DFT results

Al$_{2}$SbAs in P$\bar{4}$m2; DD-RSH-CAM with spin-orbit coupling; theoretical band gap 1.24 eV
Mg3InSn4 in Pmmm; GGA-PBEsol; theoretical band gap 0.00 eV
Ge$_{4}$MoO$_{11}$ in P$\bar{1}$; HSE; theoretical band gap 3.27 eV
yttrium scandium indium nitride Y$_{2}$ScInN$_{4}$ in Pmmm, at 2.5 GPa; HSE; theoretical band gap 1.76 eV
GeSnC in Imma; GGA-PBEsol; theoretical band gap 0.00 eV
In$_{3}$Ga$_{3}$As$_{2}$Sb$_{4}$ in Pmm2; LDA; theoretical band gap 0.00 eV
hafnium titanium carbide HfTiC$_{2}$, (100)-cut slab, ~10 Å thick ({110} of the parent cubic lattice), outermost Ti replaced by Mo; r²SCAN; theoretical band gap 0.00 eV
hafnium zirconium titanium oxide HfZrTi$_{2}$O$_{8}$ in Pm; GGA-PBEsol; theoretical band gap 3.08 eV
Mg$_{3}$HfZr$_{12}$ intermetallic in P4/mmm; r²SCAN; theoretical band gap 0.00 eV
BaSr2O2(O2) in I4/mmm; HSE; theoretical band gap 3.47 eV
cesium sodium antimonide Cs$_{2}$NaSb in Fm$\bar{3}$m; HSE (remark: without spin-orbit coupling); theoretical band gap 0.05 eV
SbSe$_{2}$ in C2/m; evGW0@PBEsol; theoretical band gap 1.10 eV
La$_{2}$Ir$_{3}$AuSn$_{4}$ intermetallic in P$\bar{4}$m2; r²SCAN; theoretical band gap 0.00 eV
yttrium nickel nitride Y$_{2}$NiN$_{2}$ in I4/mmm; HSE; theoretical band gap 0.00 eV
Pb$_{3}$Zn$_{3}$S$_{2}$Se$_{4}$ in Cm, in the Cd$_{3}$Zn$_{3}$S$_{2}$Se$_{4}$ lattice; GGA-PBEsol; theoretical band gap 0.99 eV
Al$_{5}$As$_{3}$Sb$_{2}$ in R3m; HISS; theoretical band gap 1.62 eV
sodium thallium protactinium chloride NaTlPaCl$_{6}$ in P$\bar{3}$1c; HSE; theoretical band gap 3.41 eV
bismuth aluminum oxide BiAlO$_{3}$ in Cm; HSE; theoretical band gap 3.18 eV
C$_{9}$H$_{12}$N$_{6}$O$_{5}$ in P$\bar{1}$; HSE; theoretical band gap 3.33 eV
calcium magnesium ruthenium hydride CaMg$_{2}$RuH$_{8}$ in P$\bar{3}$m1; HSE; theoretical band gap 3.67 eV
RaMg$_{2}$SeS$_{2}$ in Immm; GGA-PBEsol; theoretical band gap 1.87 eV
Ag$_{2}$SiF$_{8}$ in C2/m; HSE; theoretical band gap 2.55 eV
Sr4ON2 in P2/m; r²SCAN; theoretical band gap 0.00 eV
titanium niobium carbide Ti$_{3}$NbC in C2/m; r²SCAN; theoretical band gap 0.00 eV